Computed values

compound; symmetry; functional; cell volume V [Å³]; number of atoms in the cell
Dy12C6I17; No. 15; r2SCAN+rVV10; 4257; 140